Simulation summary

WO3 (Pbcn) by r²SCAN+U -> ΔH_f -2.20 eV atom⁻¹ [observed: WO3 (yellow, P21/c): formation enthalpy = -840 kJ/mol (298 K)]
Ba3OTe2 (Pnma) by r²SCAN+rVV10 shifted to the HSE06 gap -> long-wavelength refractive index 2.23, ε_∞ 4.98, n(589 nm) 2.38, long-wavelength birefringence 0.024, double refraction for 589 nm light 0.026, optical absorption edge at 1 μm⁻¹ (direct transitions only) 2.58 eV
Ba2SnAsP (P2_1/m) by r²SCAN+rVV10 -> electron density-of-states effective mass 1.9 m_0, effective density of states at the conduction band edge at 300 K 6.5e+19 cm^-3, gap to the next-higher conduction band 0.32 eV, hole eff. mass 0.91 m_0, valence band DOS mass 1.7 m_0, effective density of states for holes at T = 300 K 5.6e+19 cm^-3
film of cubic HfN(100) on cubic GaN(100) by r²SCAN+rVV10 -> shortest film–substrate distance 2.21 Å, interfacial dipole -5.09 eV
CdSe (P42/mnm), (100) surface, 11.1 Å film by HISS -> surface electron affinity 4.19 eV [observed: CdSe (P63mc): surface electron affinity = 4.95 eV (approximate value)]
CuNi4Se5 (Pmma) by r²SCAN+rVV10 -> ΔH_f -0.29 eV atom⁻¹
Pd5Ag4Al(010) slab (Cmmm) by the study of adsorption in HSE06+D4 (starting from r²SCAN's structures) -> energy of adsorption of oxygen from D4-corrected HSE06 2.47 eV
In2SiS3 (P-1) by r²SCAN+rVV10 -> nearest-neighbour bond length d(Si–S) 2.08 Å, nearest-neighbour bond length d(In–S) 2.82 Å
In4GaAs2P3 (R3m) by PET-OMat-S (machine-learned potential) -> polycrystalline shear modulus in the Voigt-Reuss-Hill approximation 29.70 GPa, polycrystalline Young's modulus (Hill) 75.55 GPa, elastic stiffness c11 98.28 GPa, elastic stiffness c12 34.90 GPa, elastic stiffness c13 29.69 GPa, elastic stiffness c33 112.5 GPa
Cs8In2O7 (P2_1/c) by r²SCAN+rVV10 -> shear modulus of elasticity 12.8 GPa, Young modulus 34.2 GPa, Poisson's ratio (μ) 0.34, mass per unit volume 5.34 g/cm^3, bulk modulus 34.3 GPa, universal anisotropy 0.52
Rb4(O2)3 (rubidium sesquioxide) (P1) by r2SCAN -> DOS-weighted average phonon frequency ω_av 194 cm^-1, Debye temperature from the mean phonon frequency 373 K, maximum phonon gap 548 cm^-1, zero-point vibrational energy 36.2 meV/atom, specific heat capacity at constant volume c_V (T = 298 K) 0.511 J g⁻¹ K⁻¹
BaVO3 (P6_3/mmc), double counting: following, bands: pbesol, kelvin: 600 by PBEsol+DMFT at 600 K, paramagnetic -> energy gap from paramagnetic DMFT 0.0 eV, DMFT mass enhancement 1/Z 1.86, Sommerfeld constant per formula unit calculated within DMFT 13.3 mJ/(mol K²), largest dynamically screened local magnetic moment along a single axis in the paramagnetic phase (DMFT) 0.57 μB, largest equal-time local moment along one axis in DMFT 1.59 μB
PdCrF6 (R-3) by r²SCAN+U -> mean Bader effective charge Q_B of Pd 1.66 e, mean Bader effective charge Q_B of Cr 2.11 e, mean Bader effective charge Q_B of F -0.63 e
K2TcOCl5 (Pnma) by r²SCAN+rVV10 -> nearest-neighbour bond length d(Tc–O) 1.63 Å, nearest-neighbour bond length d(Tc–Cl) 2.37 Å, nearest-neighbour bond length d(K–Cl) 3.16 Å
AsPO2F6 (P-1) by vdW-DF3-opt1 -> theoretical E_gap 4.87 eV
Y8IrAu2 (C2/m) by r2SCAN -> theoretical band gap with SOC 0.00 eV